DFT results

- cubic TiFeCuAl [#216]: r2SCAN meta-GGA volume-normalized absorption cross section of a small nanosphere in water (400–700 nm) 13 μm²/μm³, volume-normalized absorption cross section of a small nanosphere in water (700–1350 nm) 6.2 μm²/μm³
- Ba3Al(BO3)3 [R-3], B vacancy: r2SCAN with HSE06 band edges (3−/1−) CTL above the VBM 3.14 eV, (3−/1−) CTL below the CBM 3.20 eV